Computed values

formula & symmetry & system & theory & remark & result \\
\hline
tetragonal Mn5SiB2 & I4/mcm, tetragonal & - & r2SCAN & - & incompressibility 164 GPa \\
triclinic PdSi3P2 & P1, triclinic & electrons & r2SCAN + spin-orbit coupling & The undoped crystal's own electrons and holes change the coefficient by 10 μV/K or more up to 10¹⁸ per cm³ at 300 K, up to 10¹⁹ at 600 K and up to 10²⁰ at 900 K, and the second set's often at heavier doping and lower temperature too. Those values hang on the gap, and on giving electrons and holes the same relaxation time. r2SCAN usually makes a gap too narrow. HSE06 gives these bands a gap of 0.35 eV & thermoelectric power (TEP) at 900 K with doping of 1e+18 per cubic centimetre -30 μV K⁻¹; thermoelectric power (TEP) at 900 K with doping of 1e+19 per cubic centimetre -61 μV K⁻¹; thermoelectric power (TEP) at 900 K with doping of 1e+20 per cubic centimetre -145 μV K⁻¹; thermoelectric power (TEP) at 900 K with doping of 1e+21 per cubic centimetre -84 μV K⁻¹ \\
tetragonal CuInTe2 & I-42d, tetragonal & -2% [100] uniaxial strain & r2SCAN & - & minimum optical phonon frequency ω_min at the Γ point (imaginary modes negative) 50.82 cm⁻¹ \\
tetragonal Ga15SbTe8Se32 & I-4, tetragonal & - & r2SCAN & - & formation enthalpy -0.5 eV/atom \\
SbAsS3 & P21 & - & r2SCAN+rVV10 & - & volume 26 Å^3/atom \\
monoclinic MgZnSi2O6 & C2/c, monoclinic & at T = 300 K & r2SCAN & - & frequency below which phonons contribute 50% of κ_L 74 cm⁻¹; frequency below which phonons contribute 90% of κ_L 285 cm⁻¹ \\
tetragonal FeRu4Zn2Ge & P4/mmm, tetragonal & - & r2SCAN & - & average volume of iron atoms by Bader partitioning 10.3 Å3; average volume of ruthenium atoms by Bader partitioning 15.7 Å3; average volume of zinc atoms by Bader partitioning 10.2 Å3; average volume of germanium atoms by Bader partitioning 12.1 Å3 \\
GeO2 & - & diffusion of interstitial sulfur, α-quartz, 2+ charge state & HSE06 & this method missed its lab check & three-dimensional diffusion barrier 1.28 eV \\
monoclinic Hf2NiIr & P21/m, monoclinic & - & r2SCAN & - & imaginary part of the dielectric constant due to interband transitions at 3 eV 13; imaginary part of the dielectric constant due to interband transitions at 5 eV 12 \\
alpha′-Ca(BH4)2 & - & - & r2SCAN & - & ∂E_g/∂p -215 meV/GPa; calculated bandgap volume deformation potential α_V 2.67 eV; calculated a_V (lowest direct gap) 2.67 eV; bulk modulus under hydrostatic loading 12.4 GPa \\
Rb2Nb(IO3)6 & R-3 & - & r2SCAN shifted to the HSE06 gap & - & calculated offset of the absorption onset above the band gap 0.10 eV; direct absorption onset at α = 10 μm⁻¹ 4.69 eV; direct absorption coefficient at 589 nm 1.0 per μm; ideal solar cell efficiency η (thickness L = 0.5 μm, direct absorption) 24.5 % \\
In0.375Al0.625As0.1875P0.8125/Al0.375Ga0.625As on GaAs(001) & - & - & HSE06 + spin-orbit coupling & - & conduction-band offset (Al0.375Ga0.625As minus In0.375Al0.625As0.1875P0.8125) 0.185 eV; valence-band offset (In0.375Al0.625As0.1875P0.8125 minus Al0.375Ga0.625As) -0.457 eV; calculated energy gap of In0.375Al0.625As0.1875P0.8125 2.085 eV; calculated energy gap of Al0.375Ga0.625As 1.812 eV \\
hexagonal LaCrGe3 & P63/mmc, hexagonal & neutral v_{La} defect, lanthanum chemical potential at its upper limit & r2SCAN & - & formation energy of the unrelaxed defect 3.51 eV; change in total magnetic moment 0.1 μ_B \\
tetragonal Ba3AlS5 & I4/mcm, tetragonal & - & r2SCAN+rVV10 & - & maximum ρλ over the transport axes 57.3 ×10⁻¹⁶ Ω m²; spin polarisation of the current -88 % \\
monoclinic CsSm(CO3)2 & C2/c, monoclinic & N_{O} defect, Wyckoff site 8f, x = 0.09, y = 0.38, z = 0.1, optimal growth conditions for forming this defect & r2SCAN with HSE06 band edges & - & E_form (E_F at midgap) 2.53 eV \\
tetragonal Y2Ni4AuGe3 & P-4m2, tetragonal & - & r2SCAN & - & imaginary part of the dielectric constant due to interband transitions at 3 eV 7.6; imaginary part of the dielectric constant due to interband transitions at 5 eV 8.1 \\
orthorhombic Ca4N2S & Cmcm, orthorhombic & - & a fit to the RPA's screening (on r2SCAN's bands) & - & screening wavenumber 1.29 Å⁻¹ \\
Ba3P6O6N8 & P-3 & - & r2SCAN & - & hole effective mass in the ab plane 0.92 m_e \\
monoclinic LaBS3 & C2/m, monoclinic & - & r2SCAN & - & modulus of the boron nuclear quadrupole coupling e²Qq/h 0.246 MHz; B NQR frequency ν_NQR (highest line) 0.125 MHz \\
tetragonal SrDy2Al2O7 & I4/mmm, tetragonal & - & HSE06 & 4f levels left out & calculated smallest direct band-gap energy E_g,dir 5.96 eV \\
tetragonal Cd4BeTe5 & I-4, tetragonal & - & HSEsol & - & calculated smallest direct band-gap energy E_g,dir 1.95 eV; bandgap calculated with spin–orbit coupling (SOC) 1.64 eV; mass density 5.87 g/cm³; energy relative to competing phases 14 meV per atom \\
orthorhombic KLaTi2O6 & Amm2, orthorhombic & in the KLaHf2O6 lattice & PBEsol & - & CBM effective mass 2.03 m_e \\
tetragonal MgCd2ZnTe4 & P-42m, tetragonal & - & AM05 & - & volume 33 Å^3/atom \\
trigonal Sr2ZnCoO2S2 & P3m1, trigonal & - & r2SCAN & - & site-averaged Co spin moment (incl. induced contributions) 3 μ_B \\